r²SCAN+rVV10 run on Zn2MnWS6 (space group Pc) finished: volume of the unit cell = 791.6 Å³, number of atoms in the cell = 40, volume per atom = 19.79 Å³
PET-OMat-S (machine-learned potential) run on K3AgAu2As2 (space group C2/m) finished: unit-cell volume (Z = 2) = 466.3 Å³
DFT-r2SCAN run on ScW2N4 (space group Pnnm) finished: unit cell volume (Z = 2) = 158.8 Å³
DFT (LDA) run on SnMoS4 (space group Pmmn) finished: volume of the conventional unit cell = 233.1 Å³, number of formula units Z = 2
DFT-r2SCAN run on Ti4NbW3Cu4 (space group Fmm2) finished: cell volume V (48 atoms) = 709.7 Å³
DFT (LDA) run on AlSb2O4Br (space group P4/mmm) finished: conventional cell volume = 110.7 Å³, number of formula units Z = 1, volume per atom = 13.83 Å³
MACE-MPA-0 (machine-learned potential) run on Ru2GeSi (space group Fm-3m) finished: unit cell volume = 212.1 Å³, number of atoms in the cell = 16
DFT-r2SCAN run on TiTa2Mo (space group Immm) finished: unit-cell volume (8 atoms) = 137.3 Å³, volume per atom = 17.17 Å³